1. Ta (space group Fm-3m): GGA-PBEsol volume of the conventional unit cell 72.93 Å³, number of atoms in the cell 4